Calculated properties

When PtCuLiO4 (Imma, orthorhombic) is calculated with r2SCAN+U, the energy above the ground-state hull is 11 meV/atom, the density of states at the Fermi energy is 0.38 per eV per atom, the band value of the electronic specific heat coefficient is 6.30 mJ/(mol K²), the crystallographic density D_x is 7.12 g/cm3 and the formation energy per atom including spin-orbit coupling is -1.077 eV atom⁻¹. When Mo15W (Cmmm, orthorhombic) is calculated with r2SCAN, the energy above the ground-state hull is 3 meV/atom, the E_coh is 5.77 eV atom⁻¹, the density of states at the Fermi energy is 0.53 per eV per atom, the band value of the electronic specific heat coefficient is 20.2 mJ/(mol K²), the crystallographic density D_x is 10.76 g/cm3 and the formation energy per atom including spin-orbit coupling is 0.004 eV atom⁻¹. When YPdZn (P-62m) is calculated with r2SCAN, the energy above the ground-state hull is 13 meV/atom, the E_coh is 3.99 eV atom⁻¹, the density of states at the Fermi energy is 0.73 per eV per atom, the band value of the electronic specific heat coefficient is 5.19 mJ/(mol K²) and the crystallographic density D_x is 7.40 g/cm3. We ran r2SCAN on W2Y3N6 (I4/mmm, tetragonal) and found that its energy above the ground-state hull is 103 meV/atom, its E_coh is 6.45 eV atom⁻¹, its density of states at the Fermi energy is 0.21 per eV per atom, its band value of the electronic specific heat coefficient is 5.6 mJ/(mol K²), its crystallographic density D_x is 8.27 g/cm3 and its formation energy per atom including spin-orbit coupling is -1.259 eV atom⁻¹. When RuSc (Imma, orthorhombic) is calculated with r2SCAN, the energy above the ground-state hull is 97 meV/atom, the E_coh is 5.62 eV atom⁻¹, the density of states at the Fermi energy is 0.53 per eV per atom, the band value of the electronic specific heat coefficient is 2.48 mJ/(mol K²) and the crystallographic density D_x is 7.30 g/cm3. When RuSc (B2, Pm-3m) is measured, the density is 7.4 g/cm³. We ran r2SCAN on Ca3Ni8Pt (R-3m) and found that its energy above the ground-state hull is 0.0 meV/atom, its E_coh is 4.35 eV atom⁻¹, its density of states at the Fermi energy is 0.64 per eV per atom, its band value of the electronic specific heat coefficient is 18.2 mJ/(mol K²), its crystallographic density D_x is 7.42 g/cm3 and its formation energy per atom including spin-orbit coupling is -0.251 eV atom⁻¹. We ran r2SCAN on TmCd3 (Cmcm) and found that its energy above the ground-state hull is 0.0 meV/atom, its density of states at the Fermi energy is 0.40 per eV per atom, its band value of the electronic specific heat coefficient is 3.76 mJ/(mol K²) and its crystallographic density D_x is 9.28 g/cm3. We ran r2SCAN+rVV10 on AuPbAg2Br8 (P2/m, monoclinic) and found that its energy above the ground-state hull is 82 meV/atom, its E_coh is 2.50 eV atom⁻¹, its density of states at the Fermi energy is 0.46 per eV per atom, its band value of the electronic specific heat coefficient is 13.1 mJ/(mol K²), its crystallographic density D_x is 5.74 g/cm3 and its formation energy per atom including spin-orbit coupling is -0.383 eV atom⁻¹. We ran r2SCAN+rVV10 on LaBiS (I4/mmm) and found that its energy above the ground-state hull is 9 meV/atom, its E_coh is 5.01 eV atom⁻¹, its density of states at the Fermi energy is 0.09 per eV per atom, its band value of the electronic specific heat coefficient is 0.63 mJ/(mol K²), its crystallographic density D_x is 7.57 g/cm3 and its formation energy per atom including spin-orbit coupling is -1.719 eV atom⁻¹. When BiZnAu4La2 (P-3m1, trigonal) is calculated with r2SCAN, the energy above the ground-state hull is 68 meV/atom, the E_coh is 3.90 eV atom⁻¹, the density of states at the Fermi energy is 0.37 per eV per atom, the band value of the electronic specific heat coefficient is 7.04 mJ/(mol K²), the crystallographic density D_x is 11.57 g/cm3 and the formation energy per atom including spin-orbit coupling is -0.732 eV atom⁻¹. We ran r2SCAN on SnAgMg4 (C2/c, monoclinic) and found that its energy above the ground-state hull is 93 meV/atom, its E_coh is 2.28 eV atom⁻¹, its density of states at the Fermi energy is 0.34 per eV per atom, its band value of the electronic specific heat coefficient is 4.86 mJ/(mol K²), its crystallographic density D_x is 4.05 g/cm3 and its formation energy per atom including spin-orbit coupling is -0.118 eV atom⁻¹. We ran r2SCAN on Sn2GaPt2RhY3 (Amm2, orthorhombic) and found that its energy above the ground-state hull is 10 meV/atom, its E_coh is 5.40 eV atom⁻¹, its density of states at the Fermi energy is 0.46 per eV per atom, its band value of the electronic specific heat coefficient is 9.72 mJ/(mol K²), its crystallographic density D_x is 9.51 g/cm3 and its formation energy per atom including spin-orbit coupling is -1.113 eV atom⁻¹.